First-principles data

Compound, Symmetry, Method, Result
Ir2AlB2, I4/mmm, r2SCAN meta-GGA, volume of the unit cell 112.9 Å³; number of formula units Z 2
Nb5CrMn4, P4/mmm, PET-OMat-S (machine-learned potential), volume of the unit cell (Z = 1) 145.9 Å³